First-principles data

r2SCAN predicts that ScZr3Zn4 in P4/mmm has an imaginary part of the dielectric constant due to interband transitions at 3 eV of 17 and an imaginary part of the dielectric constant due to interband transitions at 5 eV of 6.1.
r2SCAN predicts that orthorhombic Ta2WMn in Pmma has an imaginary part of the dielectric constant due to interband transitions at 0.5 eV of 46, an imaginary part of the dielectric constant due to interband transitions at 0.75 eV of 39, an imaginary part of the dielectric constant due to interband transitions at 1 eV of 35, an imaginary part of the dielectric constant due to interband transitions at 1.25 eV of 30, an imaginary part of the dielectric constant due to interband transitions at 1.5 eV of 28 and an imaginary part of the dielectric constant due to interband transitions at 2 eV of 26.
r2SCAN gives monoclinic Ca3In4Al2 in C2/m an imaginary part of the dielectric constant due to interband transitions at 3 eV of 16 and an imaginary part of the dielectric constant due to interband transitions at 5 eV of 4.2.
r2SCAN predicts that CaY2Ni4Ga2 in C2/m has an imaginary part of the dielectric constant due to interband transitions at 0.5 eV of 89, an imaginary part of the dielectric constant due to interband transitions at 0.75 eV of 50, an imaginary part of the dielectric constant due to interband transitions at 1 eV of 33, an imaginary part of the dielectric constant due to interband transitions at 1.25 eV of 25, an imaginary part of the dielectric constant due to interband transitions at 1.5 eV of 18 and an imaginary part of the dielectric constant due to interband transitions at 2 eV of 14.
r2SCAN predicts that hexagonal SrMg3Zn3 in P63/m has an imaginary part of the dielectric constant due to interband transitions at 3 eV of 7.0 and an imaginary part of the dielectric constant due to interband transitions at 5 eV of 2.0.
r2SCAN gives monoclinic Ti3WB4 in Pm an imaginary part of the dielectric constant due to interband transitions at 0.5 eV of 50, an imaginary part of the dielectric constant due to interband transitions at 0.75 eV of 28, an imaginary part of the dielectric constant due to interband transitions at 1 eV of 21, an imaginary part of the dielectric constant due to interband transitions at 1.25 eV of 21, an imaginary part of the dielectric constant due to interband transitions at 1.5 eV of 21 and an imaginary part of the dielectric constant due to interband transitions at 2 eV of 20.
r2SCAN predicts that tetragonal ScCoCuSi2 in I-4m2 has an imaginary part of the dielectric constant due to interband transitions at 3 eV of 14 and an imaginary part of the dielectric constant due to interband transitions at 5 eV of 9.7.
r2SCAN predicts that orthorhombic CuIn2 in Fddd has an imaginary part of the dielectric constant due to interband transitions at 3 eV of 8.4 and an imaginary part of the dielectric constant due to interband transitions at 5 eV of 3.1.
r2SCAN predicts that orthorhombic Sr3Mg4Sn4 in Immm has an imaginary part of the dielectric constant due to interband transitions at 0.5 eV of 1.7, an imaginary part of the dielectric constant due to interband transitions at 0.75 eV of 1.9, an imaginary part of the dielectric constant due to interband transitions at 1 eV of 3.2, an imaginary part of the dielectric constant due to interband transitions at 1.25 eV of 6.7, an imaginary part of the dielectric constant due to interband transitions at 1.5 eV of 11 and an imaginary part of the dielectric constant due to interband transitions at 2 eV of 27.
r²SCAN+rVV10 predicts that rhombohedral BiSnSe in R3m has an imaginary part of the dielectric constant due to interband transitions at 0.5 eV of 0.97, an imaginary part of the dielectric constant due to interband transitions at 0.75 eV of 10, an imaginary part of the dielectric constant due to interband transitions at 1 eV of 20, an imaginary part of the dielectric constant due to interband transitions at 1.25 eV of 14, an imaginary part of the dielectric constant due to interband transitions at 1.5 eV of 17 and an imaginary part of the dielectric constant due to interband transitions at 2 eV of 21.
r2SCAN gives hexagonal Pt3Sn in P63/mmc an imaginary part of the dielectric constant due to interband transitions at 0.5 eV of 39, an imaginary part of the dielectric constant due to interband transitions at 0.75 eV of 32, an imaginary part of the dielectric constant due to interband transitions at 1 eV of 34, an imaginary part of the dielectric constant due to interband transitions at 1.25 eV of 28, an imaginary part of the dielectric constant due to interband transitions at 1.5 eV of 19 and an imaginary part of the dielectric constant due to interband transitions at 2 eV of 20.
r2SCAN predicts that rhombohedral La3NiRh6Pt2 in R-3m has an imaginary part of the dielectric constant due to interband transitions at 0.5 eV of 66, an imaginary part of the dielectric constant due to interband transitions at 0.75 eV of 67, an imaginary part of the dielectric constant due to interband transitions at 1 eV of 55, an imaginary part of the dielectric constant due to interband transitions at 1.25 eV of 50, an imaginary part of the dielectric constant due to interband transitions at 1.5 eV of 43 and an imaginary part of the dielectric constant due to interband transitions at 2 eV of 25.
r2SCAN gives orthorhombic Ca2Zn3Al in Fmmm an imaginary part of the dielectric constant due to interband transitions at 3 eV of 4.5 and an imaginary part of the dielectric constant due to interband transitions at 5 eV of 5.0.
r2SCAN gives tetragonal Ca3In12Sn in P4/mmm an imaginary part of the dielectric constant due to interband transitions at 3 eV of 6.4 and an imaginary part of the dielectric constant due to interband transitions at 5 eV of 3.2.
r2SCAN predicts that orthorhombic LaPdAu2 in Pmmn has an imaginary part of the dielectric constant due to interband transitions at 3 eV of 11 and an imaginary part of the dielectric constant due to interband transitions at 5 eV of 8.6.
r2SCAN predicts that La4RuIr2 in C2/m has an imaginary part of the dielectric constant due to interband transitions at 0.5 eV of 38, an imaginary part of the dielectric constant due to interband transitions at 0.75 eV of 29, an imaginary part of the dielectric constant due to interband transitions at 1 eV of 28, an imaginary part of the dielectric constant due to interband transitions at 1.25 eV of 27, an imaginary part of the dielectric constant due to interband transitions at 1.5 eV of 28 and an imaginary part of the dielectric constant due to interband transitions at 2 eV of 23.